r2SCAN meta-GGA gives IrTaHf2 (P4/mmm) an EFG asymmetry (Hf) of 0.00, an EFG Vzz (Ta) of 25.3 ×10²¹ V/m² and an EFG asymmetry (Ta) of 0.00.
r2SCAN meta-GGA gives HfIr2Pd (P4/mmm) an EFG asymmetry (Hf) of 0.00, an EFG Vzz (Pd) of -2.28 ×10²¹ V/m² and an EFG asymmetry (Pd) of 0.00.
r2SCAN meta-GGA gives GaPt9Fe2 (P4/mmm) an EFG asymmetry (Fe) of 1, an EFG Vzz (Ga) of 0.33 ×10²¹ V/m², an EFG asymmetry (Ga) of 0.81, a Ga quadrupolar coupling magnitude of 1.36 MHz and a highest ν_NQR(Ga) of 0.749 MHz.
r2SCAN meta-GGA predicts that Fe2Pt9In (P4/mmm) has an EFG asymmetry (Fe) of 0.00, an EFG Vzz (In) of 1.87 ×10²¹ V/m², an EFG asymmetry (In) of 0.00, an In quadrupolar coupling magnitude of 34.8 MHz and a highest ν_NQR(In) of 5.80 MHz.
r2SCAN meta-GGA gives Ga3IrTa2 (P63/mmc) an EFG asymmetry (Ta) of 0.00, an EFG Vzz (Ga) of -5.01 ×10²¹ V/m² and an EFG asymmetry (Ga) of 0.57.
r2SCAN meta-GGA predicts that CuPt14Mo (P4/mmm) has an EFG asymmetry (Mo) of 0.00, an EFG Vzz (Cu) of 0.76 ×10²¹ V/m² and an EFG asymmetry (Cu) of 0.00.
r2SCAN meta-GGA gives RuPt4 (R-3m) an EFG asymmetry (Ru) of 0.00.
r2SCAN meta-GGA predicts that IrCoHf2 (P4/mmm) has an EFG asymmetry (Hf) of 0.00, an EFG Vzz (Co) of 1.53 ×10²¹ V/m² and an EFG asymmetry (Co) of 0.00.
r2SCAN meta-GGA gives Y4HfIr5 (P4/mmm) an EFG asymmetry (Hf) of 0.00.
r2SCAN meta-GGA predicts that PtRhW (I4mm) has an EFG asymmetry (W) of 0.00, an EFG Vzz (Rh) of 4.08 ×10²¹ V/m² and an EFG asymmetry (Rh) of 0.00.
r2SCAN+rVV10 predicts that RbLiSbCl6 (P312) has an EFG asymmetry (Sb) of 0.00, a Sb quadrupolar coupling magnitude of 4.85 MHz, a highest ν_NQR(Sb) of 1.45 MHz, an EFG Vzz (Cl) of 17.1 ×10²¹ V/m², an EFG asymmetry (Cl) of 0.17 and a Cl quadrupolar coupling magnitude of 33.9 MHz.
r2SCAN meta-GGA predicts that CuSb2S4 (Fd-3m) has an EFG asymmetry (S) of 0.00, a S quadrupolar coupling magnitude of 7.94 MHz and a highest ν_NQR(S) of 3.97 MHz.
r2SCAN meta-GGA gives MoNiPt6 (P4/mmm) an EFG asymmetry (Mo) of 0.12, an EFG Vzz (Ni) of -13.0 ×10²¹ V/m² and an EFG asymmetry (Ni) of 0.01.